Calculated properties

We ran PBEsol, with independent particles on In3Se2S2 in #12 (gap: HSE06) and found that its thickness for an optical density of 3 at 193 nm is 54 nm, its film's refractive index n at 193 nm is 1.46 and its film's extinction coefficient k at 193 nm is 2.01.